Simulation summary

1. SrGe2O5 [P-1]: r2SCAN elastic constant (C24) 14.3 GPa, elastic constant (C25) 26.8 GPa, elastic constant (C26) -16.6 GPa, elastic constant (C34) -29.1 GPa, elastic constant (C35) 7.0 GPa, elastic constant (C36) -10.9 GPa
2. Ag1 Al2 Sc4 Zn1 [No. 166]: r2SCAN elastic constant (C11) 166 GPa, elastic constant (C12) 50.2 GPa, elastic constant (C13) 32.6 GPa, elastic constant (C33) 184 GPa, elastic constant (C44) 40.7 GPa, elastic constant (C14) -24.8 GPa
3. Cr2RhIr [Pmm2]: r2SCAN elastic constant (C11) 388 GPa, elastic constant (C12) 86.3 GPa, elastic constant (C13) 128 GPa, elastic constant (C22) 406 GPa, elastic constant (C23) 112 GPa, elastic constant (C33) 388 GPa
4. Ca3 Ni1 Zn3 [No. 12]: r2SCAN elastic constant (C44) 24.4 GPa, elastic constant (C55) 16.9 GPa, elastic constant (C66) 19.1 GPa, elastic constant (C15) -0.5 GPa, elastic constant (C25) 5.5 GPa, elastic constant (C35) -3.9 GPa
5. CaY2Ni4Al2 [C2/m]: r2SCAN elastic constant (C44) 56.2 GPa, elastic constant (C55) 33.2 GPa, elastic constant (C66) 26.7 GPa, elastic constant (C15) -8.7 GPa, elastic constant (C25) 5.9 GPa, elastic constant (C35) 12.6 GPa
6. Co4 Sc3 Ta1 [No. 123]: r2SCAN elastic constant (C11) 231 GPa, elastic constant (C12) 79.7 GPa, elastic constant (C13) 68.2 GPa, elastic constant (C33) 226 GPa, elastic constant (C44) 71.9 GPa, elastic constant (C66) 75.6 GPa
7. Bi2 O10 Te2 W1 [No. 15]: r2SCAN+rVV10 elastic constant (C44) 28.0 GPa, elastic constant (C55) 35.2 GPa, elastic constant (C66) 34.9 GPa, elastic constant (C15) -4.8 GPa, elastic constant (C25) -1.6 GPa, elastic constant (C35) 11.4 GPa
8. RbTlSiSe2S [C2/m]: r2SCAN+rVV10 elastic constant (C44) 7.9 GPa, elastic constant (C55) 13.7 GPa, elastic constant (C66) 2.5 GPa, elastic constant (C15) 9.0 GPa, elastic constant (C25) -0.3 GPa, elastic constant (C35) -4.3 GPa
9. Br6 Rb1 V2 [No. 12]: r2SCAN+U+rVV10 elastic constant (C11) 40.3 GPa, elastic constant (C12) 16.9 GPa, elastic constant (C13) 14.3 GPa, elastic constant (C22) 43.5 GPa, elastic constant (C23) 13.7 GPa, elastic constant (C33) 17.7 GPa
10. C9H12OS5 [No. 2]: r2SCAN+rVV10 elastic constant (C24) -2.9 GPa, elastic constant (C25) 0.9 GPa, elastic constant (C26) -0.9 GPa, elastic constant (C34) 0.0 GPa, elastic constant (C35) -2.0 GPa, elastic constant (C36) 3.0 GPa
11. Ag3 La2 Ni2 [No. 12]: r2SCAN elastic constant (C44) 35.8 GPa, elastic constant (C55) 29.0 GPa, elastic constant (C66) 30.0 GPa, elastic constant (C15) -3.1 GPa, elastic constant (C25) 1.3 GPa, elastic constant (C35) -3.8 GPa
12. C2 Se1 Sn1 V4 [No. 187]: r2SCAN elastic constant (C11) 272 GPa, elastic constant (C12) 94.4 GPa, elastic constant (C13) 95.8 GPa, elastic constant (C33) 272 GPa, elastic constant (C44) 81.3 GPa